Computed values

Compound, Space group, Functional, Calculated band gap [eV]
CdAsCl, P21/m, HSE06, 0.73